Computed values

Ga3P2Sb (P3m1) / GGA-PBEsol / cell volume: 136.5 Å³ / number of formula units Z: 1
Ta2S5 (P21/m) / r²SCAN+rVV10 / unit-cell volume (28 atoms): 540.4 Å³
Li8MgCo4Hg3 (P-42m) / GGA-PBE / cell volume V: 242.7 Å³ / number of formula units Z: 1
hcp Pd (P63/mmc) / GFN1-xTB (tight binding) / unit cell volume: 31.74 Å³ / number of atoms in the cell: 2
YAlO3 (R3m) / SevenNet-0 (machine-learned potential) / unit cell volume (hexagonal axes): 182.0 Å³ / number of atoms in the cell: 15 / volume per atom: 12.13 Å³
ZrAuGa (P-6m2) / AM05 (remark: doubtful: it relaxed to a cell whose proportions differ from the given one's by over 8%) / cell volume: 106.9 Å³ / number of atoms in the cell: 6
LiMg2Zr2TaN6 (Fdd2) / r²SCAN / unit cell volume (Z = 8): 1057 Å³
SnSiC2 (P63mc) / r²SCAN / unit-cell volume: 105.4 Å³ / number of formula units Z: 2